Task: estimate the r2SCAN+rVV10 result for CsNaAgBr3 (P21/m).
Answer: volume 32.7 Å³/atom

Task: estimate the r²SCAN result for a random alloy of Gd0.75Y0.25AlO3 (Pnma).
Answer: energy of formation -3.59 eV/atom

Task: estimate the HSE06 result for the (100) facet of orthorhombic SrAu2SiSe4 (#23) (d_slab = 6.6 Å).
Answer: calculated band gap 3.31 eV

Q: What does GGA-PBEsol give for trigonal Cs3ClBr2 (#164)?
A: The volume is 44.7 Å³/atom.

Q: What does r2SCAN+rVV10 give for monoclinic Ti5Te6 (#12)?
A: The density is 6.39 g/cm³, the energy above competing phases is 34 meV/atom, the cohesive energy is 4.43 eV/atom and the states at Fermi level is 0.47 per eV per atom.

Q: What does HSE06 give for the (100) surface of Ir5Rh4 (I4/mmm) (8.1 Å film)?
A: The calculated band gap is 0.00 eV.

Q: What does r²SCAN give for rhombohedral LiInSe2 (#166)?
A: The net moment is 0.00 μB/atom.

Q: What does r2SCAN + spin-orbit coupling give for L12 Fe3Ga?
A: The spin magnetisation is 1.75 T.